Calculated properties

crystal  symmetry  method  result
HfZrN  Cmmm  PET-OMAD-S (machine-learned potential)  volume of the conventional unit cell (Z = 4) 184.6 Å³
trigonal Ga3P2Sb  No. 156  PBE+D3(BJ)  volume of the conventional unit cell 139.1 Å³; number of formula units Z 1
tetragonal lanthanum tantalum oxide LaTaO4  No. 119  DFT-PBE  volume of the conventional unit cell (12 atoms) 197.5 Å³
rutile HfO2  P42/mnm  vdW-DF-cx  volume of the conventional unit cell 75.00 Å³; number of formula units Z 2; volume per atom 12.50 Å³
tetragonal intermetallic Fe2IrZn  No. 123  DFT-r2SCAN  volume of the conventional unit cell 51.98 Å³; number of atoms in the cell 4; volume per atom 13.00 Å³
orthorhombic As5Ga8P3  No. 38  GFN1-xTB (tight binding)  volume of the conventional unit cell 749.1 Å³; number of atoms in the cell 32
tetragonal intermetallic TiRhPtIn  No. 119  DFT (LDA)  volume of the conventional unit cell 122.0 Å³; number of atoms in the cell 8
triclinic HfI2Se2  No. 2  BEEF-vdW  volume of the conventional unit cell 352.7 Å³; number of formula units Z 2
Cr5Fe3O14  P31m  PBE+U  volume of the conventional unit cell (22 atoms) 341.7 Å³
ScZrN  R3m  DFT-r2SCAN  volume of the conventional unit cell (hexagonal axes) 425.2 Å³; number of atoms in the cell 27
monoclinic intermetallic Y3Pd2Cd4  No. 12  DFT-PBEsol  volume of the conventional unit cell (18 atoms) 397.6 Å³; volume per atom 22.09 Å³
antiperovskite Fe3GaN  Pm-3m  DFT-PBE  volume of the conventional unit cell (Z = 1) 54.35 Å³
hexagonal intermetallic WSn2  No. 180  DFT-PBEsol  volume of the conventional unit cell 172.7 Å³; number of atoms in the cell 9; volume per atom 19.18 Å³
cubic intermetallic ZnAg  No. 227  DFT-HSE06  volume of the conventional unit cell (Z = 16) 520.9 Å³
monoclinic InLuO7Si2  No. 5  MACE-MPA-0+D3(BJ) (machine-learned potential)  volume of the conventional unit cell 272.1 Å³; number of formula units Z 2; volume per atom 12.37 Å³
rhombohedral intermetallic Al6Pb5  No. 167  DFT-r2SCAN  volume of the conventional unit cell (hexagonal axes) 1786 Å³; number of atoms in the cell 66
cubic vanadium aluminum carbide V3AlC  No. 221  DFT-r2SCAN  volume of the conventional unit cell (Z = 1) 63.75 Å³
half-Heusler PdSbY  No. 216  rSCAN  volume of the conventional unit cell (12 atoms) 283.6 Å³; volume per atom 23.64 Å³
orthorhombic GeMn2NY  No. 63  DFT-r2SCAN  volume of the conventional unit cell (Z = 4) 300.6 Å³
tetragonal Cs4FH3  No. 139  r2SCAN+SOC  volume of the conventional unit cell 490.4 Å³; number of formula units Z 2; volume per atom 30.65 Å³
orthorhombic intermetallic HfTi2Ni9  No. 63  DFT-r2SCAN  volume of the conventional unit cell (96 atoms) 1132 Å³
trigonal BCTi2  No. 164  SCAN  volume of the conventional unit cell (12 atoms) 129.5 Å³; volume per atom 10.79 Å³
tetragonal cadmium zinc telluride CdZnTe2  No. 115  bond-order (force field)  volume of the conventional unit cell 122.4 Å³; number of formula units Z 1
monoclinic AuBr2ClK3Rb  No. 6  DFT-PBEsol  volume of the conventional unit cell (Z = 1) 283.8 Å³; volume per atom 35.48 Å³